Simulation summary

r2SCAN with HSE06 band edges predicts that Ta vacancy in Ba2InTaO6 (Fm-3m) (in the growth that favours it most) has a formation energy with Fermi level at valence band top (charge +2) of 3.56 eV, a formation energy with Fermi level at valence band top (charge 0) of 6.57 eV, a formation energy with Fermi level at valence band top (charge -1) of 8.28 eV and a formation energy with Fermi level at valence band top (charge -2) of 10.55 eV.

r2SCAN with HSE06 band edges gives a F-on-O antisite defect (F(O)) in FO3ScTe (No. 52) (8e site at (0.06, 0.55, 0.59), most favorable growth conditions for the defect) a formation energy with Fermi level at valence band top (charge +1) of -1.68 eV, a formation energy with Fermi level at valence band top (charge 0) of 1.43 eV and a formation energy with Fermi level at valence band top (charge -1) of 4.68 eV.

r2SCAN with HSE06 band edges gives a native Ta interstitial (Ta(i)) in M'-type yttrium tantalate (at the chemical potential limit most favorable to the defect) a formation energy with Fermi level at valence band top (charge -1) of 9.61 eV.

r2SCAN+rVV10 with HSE06 band edges gives substitutional Fe on the Sc site (Fe(Sc)) in CF2Sc2 (No. 164) (at the chemical potential limit most favorable to the defect) (remark: further charges may be stable) a formation energy with Fermi level at valence band top (charge +3) of 2.12 eV, a formation energy with Fermi level at valence band top (charge +2) of 1.57 eV, a formation energy with Fermi level at valence band top (charge +1) of 1.91 eV, a formation energy with Fermi level at valence band top (charge 0) of 2.43 eV and a formation energy with Fermi level at valence band top (charge -1) of 3.55 eV.

r2SCAN with HSE06 band edges predicts that substitutional N on the O site (N(O)) in silver orthoborate (No. 167) (in equilibrium with the competing phases the host would decompose into) has a formation energy with Fermi level at valence band top (charge +1) of 3.76 eV, a formation energy with Fermi level at valence band top (charge 0) of 4.36 eV and a formation energy with Fermi level at valence band top (charge -1) of 5.90 eV.

r2SCAN+rVV10 with HSE06 band edges predicts that Te on Sb's site in BiSb7Te12 (C2/m) (site 4i at 0.39 0 0.19, in the growth that favours it most) (remark: further charges may be stable) has a formation energy with Fermi level at valence band top (charge +1) of 0.43 eV, a formation energy with Fermi level at valence band top (charge 0) of 0.71 eV and a formation energy with Fermi level at valence band top (charge -1) of 0.98 eV.

r2SCAN+rVV10 with HSE06 band edges predicts that substitutional Sb on the Te site (Sb(Te)) in BiGeTe3 (No. 162) (at the chemical potential limit most favorable to the defect) has a formation energy with Fermi level at valence band top (charge +1) of 0.89 eV, a formation energy with Fermi level at valence band top (charge 0) of 0.89 eV and a formation energy with Fermi level at valence band top (charge -1) of 0.91 eV.

r2SCAN+rVV10 with HSE06 band edges gives a P vacancy (V(P)) in CdPSb (No. 5) (at the chemical potential limit most favorable to the defect) a formation energy with Fermi level at valence band top (charge +1) of 0.69 eV, a formation energy with Fermi level at valence band top (charge 0) of 1.39 eV and a formation energy with Fermi level at valence band top (charge -1) of 2.45 eV.

r2SCAN with HSE06 band edges predicts that an O vacancy (V(O)) in Nd2O5S2Ti2 (No. 139) (Wyckoff position 8g (0, 0.5, 0.1), chemical potential limit giving the lowest defect formation energy) (remark: further charges may be stable) has a formation energy with Fermi level at valence band top (charge +2) of -1.93 eV and a formation energy with Fermi level at valence band top (charge 0) of 1.42 eV.

r2SCAN+rVV10 with HSE06 band edges gives substitutional Sm on the K site (Sm(K)) in cubic cesium potassium antimonide (at the chemical potential limit most favorable to the defect) (remark: further charges may be stable) a formation energy with Fermi level at valence band top (charge +2) of -1.00 eV and a formation energy with Fermi level at valence band top (charge +1) of 0.23 eV.

r2SCAN with HSE06 band edges gives a native Ta interstitial (Ta(i)) in aluminum tantalate (No. 12) (at the chemical potential limit most favorable to the defect) a formation energy with Fermi level at valence band top (charge +5) of -12.84 eV, a formation energy with Fermi level at valence band top (charge +4) of -10.55 eV, a formation energy with Fermi level at valence band top (charge +3) of -7.63 eV, a formation energy with Fermi level at valence band top (charge +2) of -3.83 eV, a formation energy with Fermi level at valence band top (charge +1) of 0.01 eV and a formation energy with Fermi level at valence band top (charge 0) of 4.60 eV.

r2SCAN with HSE06 band edges gives a Ti vacancy (V(Ti)) in Pt2SiSnTi2 (No. 6) (Wyckoff site 1b, x = 0.63, y = 0.5, z = 0.88, growth conditions minimizing the defect formation energy) a formation energy with Fermi level at valence band top (charge +2) of 1.87 eV, a formation energy with Fermi level at valence band top (charge +1) of 2.15 eV, a formation energy with Fermi level at valence band top (charge 0) of 2.52 eV, a formation energy with Fermi level at valence band top (charge -1) of 2.98 eV, a formation energy with Fermi level at valence band top (charge -2) of 3.51 eV and a formation energy with Fermi level at valence band top (charge -3) of 4.18 eV.

r2SCAN with HSE06 band edges gives a N-on-O antisite defect (N(O)) in N2OSrW (No. 1) (1a position, fractional coordinates 0.77, 0.72, 0.27, equilibrated with the crystal's decomposition phases) a formation energy with Fermi level at valence band top (charge +3) of 1.45 eV, a formation energy with Fermi level at valence band top (charge +2) of 1.26 eV and a formation energy with Fermi level at valence band top (charge -1) of 1.50 eV.

r2SCAN with HSE06 band edges gives substitutional Gd on the Zn site (Gd(Zn)) in AsPSnZn (No. 24) (at the chemical potential limit most favorable to the defect) a formation energy with Fermi level at valence band top (charge 0) of 2.45 eV.

r2SCAN with HSE06 band edges predicts that a native O interstitial (O(i)) in Bi6MgO16S2 (No. 5) (at the chemical potential limit most favorable to the defect) (remark: further charges may be stable) has a formation energy with Fermi level at valence band top (charge +2) of 1.47 eV, a formation energy with Fermi level at valence band top (charge +1) of 2.03 eV, a formation energy with Fermi level at valence band top (charge 0) of 2.93 eV, a formation energy with Fermi level at valence band top (charge -1) of 4.90 eV and a formation energy with Fermi level at valence band top (charge -2) of 6.76 eV.

r2SCAN with HSE06 band edges gives substitutional Li on the Zn site (Li(Zn)) in schafarzikite-type zinc antimonite (at the chemical potential limit most favorable to the defect) (remark: further charges may be stable) a formation energy with Fermi level at valence band top (charge 0) of 1.79 eV and a formation energy with Fermi level at valence band top (charge -1) of 2.50 eV.

r2SCAN with HSE06 band edges gives substitutional O on the P site (O(P)) in GeMg2P4Sn (No. 82) (at the chemical potential limit most favorable to the defect) a formation energy with Fermi level at valence band top (charge +1) of 1.99 eV, a formation energy with Fermi level at valence band top (charge 0) of 2.74 eV and a formation energy with Fermi level at valence band top (charge -1) of 3.91 eV.

r2SCAN with HSE06 band edges gives a Si vacancy (V(Si)) in CdCu2S2Se2Si (No. 5) (at the chemical potential limit most favorable to the defect) a formation energy with Fermi level at valence band top (charge +1) of 3.43 eV and a formation energy with Fermi level at valence band top (charge -4) of 9.27 eV.

r2SCAN with HSE06 band edges gives a native Sc interstitial (Sc(i)) in O6ScY3 (No. 148) (at the chemical potential limit most favorable to the defect) a formation energy with Fermi level at valence band top (charge +3) of -10.36 eV, a formation energy with Fermi level at valence band top (charge +2) of -6.57 eV and a formation energy with Fermi level at valence band top (charge -1) of 9.86 eV.

r2SCAN with HSE06 band edges gives substitutional Sn on the Ga site (Sn(Ga)) in As4Ga2SiZn (No. 121) (at the chemical potential limit most favorable to the defect) a formation energy with Fermi level at valence band top (charge +1) of -0.35 eV, a formation energy with Fermi level at valence band top (charge 0) of 1.31 eV and a formation energy with Fermi level at valence band top (charge -1) of 3.09 eV.

r2SCAN with HSE06 band edges gives substitutional N on the O site (N(O)) in y-yttrium disilicate (2e site at (0.99, 0.25, 0.34), most favorable growth conditions for the defect) a formation energy with Fermi level at valence band top (charge +1) of 1.29 eV, a formation energy with Fermi level at valence band top (charge 0) of 2.54 eV and a formation energy with Fermi level at valence band top (charge -1) of 4.63 eV.

r2SCAN with HSE06 band edges predicts that an O vacancy (V(O)) in ordered Ba0.75Sr0.25O (No. 65) (4i site at (0, 0.26, 0), under the growth conditions most favorable for the defect) (remark: further charges may be stable) has a formation energy with Fermi level at valence band top (charge +2) of -4.88 eV and a formation energy with Fermi level at valence band top (charge +1) of -2.48 eV.

r2SCAN with HSE06 band edges predicts that an O vacancy (V(O)) in Ba2LaNbO6 (No. 12) (4i site at (0.27, 0, 0.2), under the growth conditions most favorable for the defect) (remark: further charges may be stable) has a formation energy with Fermi level at valence band top (charge +2) of -6.54 eV, a formation energy with Fermi level at valence band top (charge +1) of -2.81 eV and a formation energy with Fermi level at valence band top (charge 0) of 1.54 eV.

r2SCAN+rVV10 with HSE06 band edges gives interstitial Hf in HfI4 (C2/c) (in the growth that favours it most) (remark: further charges may be stable) a formation energy with Fermi level at valence band top (charge +4) of -2.96 eV, a formation energy with Fermi level at valence band top (charge +3) of -2.52 eV, a formation energy with Fermi level at valence band top (charge +2) of -1.59 eV, a formation energy with Fermi level at valence band top (charge +1) of -0.08 eV, a formation energy with Fermi level at valence band top (charge 0) of 2.01 eV and a formation energy with Fermi level at valence band top (charge -1) of 4.50 eV.

r2SCAN with HSE06 band edges gives substitutional Li on the Mg site (Li(Mg)) in MgO6PdPt2 (No. 65) (in equilibrium with the competing phases the host would decompose into) a formation energy with Fermi level at valence band top (charge 0) of 1.66 eV and a formation energy with Fermi level at valence band top (charge -1) of 1.77 eV.

r2SCAN with HSE06 band edges predicts that interstitial O in HfZrO4 (P21) (in the growth that favours it most) has a formation energy with Fermi level at valence band top (charge +2) of 1.08 eV, a formation energy with Fermi level at valence band top (charge +1) of 1.87 eV, a formation energy with Fermi level at valence band top (charge 0) of 2.67 eV and a formation energy with Fermi level at valence band top (charge -2) of 7.07 eV.

r2SCAN with HSE06 band edges gives Mg vacancy in MgZrIrIn (F-43m) (in the growth that favours it most) (remark: further charges may be stable) a formation energy with Fermi level at valence band top (charge -2) of 0.61 eV.

r2SCAN with HSE06 band edges gives substitutional O on the S site (O(S)) in marcasite iron disulfide (No. 58) (at the chemical potential limit most favorable to the defect) a formation energy with Fermi level at valence band top (charge +1) of 1.50 eV, a formation energy with Fermi level at valence band top (charge 0) of 1.89 eV, a formation energy with Fermi level at valence band top (charge -1) of 3.63 eV and a formation energy with Fermi level at valence band top (charge -2) of 5.64 eV.

r2SCAN with HSE06 band edges gives a native Ca interstitial (Ca(i)) in Ca2O4Zr (No. 55) (at the chemical potential limit most favorable to the defect) (remark: further charges may be stable) a formation energy with Fermi level at valence band top (charge +2) of -4.46 eV and a formation energy with Fermi level at valence band top (charge 0) of 5.17 eV.

r2SCAN+rVV10 with HSE06 band edges gives substitutional Nd on the Zr site (Nd(Zr)) in 1T-zirconium disulfide (at the chemical potential limit most favorable to the defect) (remark: further charges may be stable) a formation energy with Fermi level at valence band top (charge +2) of 1.58 eV, a formation energy with Fermi level at valence band top (charge +1) of 2.12 eV and a formation energy with Fermi level at valence band top (charge -1) of 2.63 eV.

r2SCAN with HSE06 band edges predicts that a Si vacancy (V(Si)) in orthorhombic distrontium silicide (at the chemical potential limit most favorable to the defect) (remark: further charges may be stable) has a formation energy with Fermi level at valence band top (charge +4) of 0.27 eV, a formation energy with Fermi level at valence band top (charge +3) of -0.28 eV, a formation energy with Fermi level at valence band top (charge +2) of -0.53 eV and a formation energy with Fermi level at valence band top (charge +1) of 0.08 eV.

r2SCAN with HSE06 band edges gives O vacancy in Sr3Ta6Si4O26 (P-62m) (site 3f at 0.78 0 0, in the growth that favours it most) (remark: further charges may be stable) a formation energy with Fermi level at valence band top (charge +2) of -6.73 eV.